Q: What does r²SCAN+rVV10 give for BiInTe₂ in #166?
A: The volume of the conventional unit cell (hexagonal axes) is 393.6 Å³ and the number of formula units Z is 3.

Task: estimate the r²SCAN+rVV10 result for LiAg₂SbS₃ in #9.
Answer: volume of the conventional unit cell (28 atoms) 589.4 Å³ and volume per atom 21.05 Å³

Task: estimate the r2SCAN result for BaSi₂O₂N₂ in #60.
Answer: volume of the conventional unit cell 371.6 Å³ and number of atoms in the cell 28

Q: What does PBEsol give for Hf₂Ir₂BiSb in #115?
A: The volume of the conventional unit cell is 126.5 Å³, the number of atoms in the cell is 6 and the volume per atom is 21.09 Å³.

Task: estimate the r2SCAN result for KAgAu₂F₈ in #82.
Answer: volume of the conventional unit cell 362.2 Å³, number of atoms in the cell 24 and volume per atom 15.09 Å³

Task: estimate the r2SCAN result for Cr23C6-type Ni₂₀Al₃B₆.
Answer: volume of the conventional unit cell (Z = 4) 1118 Å³

Task: estimate the TPSS result for Nb₅WC₃N₃ in #156.
Answer: volume of the conventional unit cell 129.8 Å³, number of atoms in the cell 12 and volume per atom 10.82 Å³

Task: estimate the r2SCAN result for K₂B₁₂H₁₂ in #202.
Answer: volume of the conventional unit cell (104 atoms) 1174 Å³

Task: estimate the r²SCAN+rVV10 result for Cs₂Sc₂PaTe₆ in #12.
Answer: volume of the conventional unit cell 869.2 Å³ and number of atoms in the cell 22

Q: What does r2SCAN give for La(SeO₃)F in #14?
A: The volume of the conventional unit cell is 1094 Å³ and the number of formula units Z is 12.

Q: What does LDA give for CaSnSSe in #25?
A: The volume of the conventional unit cell (Z = 1) is 95.16 Å³.

Task: estimate the LDA result for wurtzite SiGe in P63mc.
Answer: volume of the conventional unit cell 82.28 Å³ and number of formula units Z 2

Q: What does GAM give for Sr2PbSnO6 in P21/c?
A: The volume of the conventional unit cell is 296.2 Å³ and the number of atoms in the cell is 20.

Task: estimate the r2SCAN result for U3Sb2N3 in P4/nmm.
Answer: volume of the conventional unit cell 315.4 Å³, number of atoms in the cell 16 and volume per atom 19.71 Å³

Q: What does r2SCAN give for NaBeSb in P4/nmm?
A: The volume of the conventional unit cell (6 atoms) is 128.2 Å³ and the volume per atom is 21.36 Å³.

Task: estimate the MACE-MPA-0 (machine-learned potential) result for SrIrRh in Imma.
Answer: volume of the conventional unit cell 233.6 Å³ and number of formula units Z 4